Calculated properties

At the GLLB-SC level, trigonal Zn₄S₂SeTe (P3m1, no. 156) (+2% [0001] uniaxial strain) shows a me* of 0.15 m₀. According to DFT-HSE06, orthorhombic Ge₃C (Imm2, no. 44) has a D(E) averaged from about 0.2 eV below to about 0.2 eV above EF of 0.108 states/eV per atom. At the r²SCAN+rVV10 level, monoclinic CaIn₃Bi₄ (C2/m, no. 12) shows an absorption cross section per unit volume of a small sphere in water from 400 to 700 nm of 9.5 μm²/μm³ and an absorption cross section per unit volume of a small sphere in water from 700 to 1350 nm of 2.6 μm²/μm³. At the DFT-r2SCAN level, monoclinic BaCuOsO₅ (C2/c, no. 15) shows an average volume per atom of 14 A^3/atom.